tetragonal Cu1 K1 Li4 O2 Se1 (P4/mmm) by vdW-DF3-opt1 -> unit cell volume (9 atoms) 146.7 Å³, volume per atom 16.29 Å³
monoclinic Bi1 Cl8 Pb2 Rb1 (P2/m) by r²SCAN+rVV10 -> volume of the unit cell (12 atoms) 388.0 Å³
rhombohedral C2 Ta1 V2 (R-3m) by AM05 -> cell volume (hexagonal axes, Z = 3) 163.1 Å³, volume per atom 10.87 Å³
cubic F6 Ni1 Zr1 (Fm-3m) by GGA-PBE -> cell volume 527.0 Å³, number of atoms in the cell 32, volume per atom 16.47 Å³
cubic Au1 Ba2 P1 (Fm-3m) by r²SCAN -> cell volume V 489.6 Å³, number of atoms in the cell 16
orthorhombic Au1 Ca1 In2 (Cmcm) by GGA-PBEsol -> cell volume (16 atoms) 369.2 Å³, volume per atom 23.08 Å³
orthorhombic potassium magnesium vanadate (KMgVO4) (Cmcm) by MS1 -> conventional cell volume (28 atoms) 383.6 Å³
monoclinic Be1 Cd2 Mg1 Te4 (Pm) by r²SCAN -> volume of the unit cell 251.8 Å³, number of atoms in the cell 8